r2SCAN meta-GGA gives CoRhPt2 [Cmmm] a reflectance (450 nm) of 69 %, a reflectance (550 nm) of 73 %, a reflectance (633 nm) of 75 % and a reflectance (650 nm) of 75 %.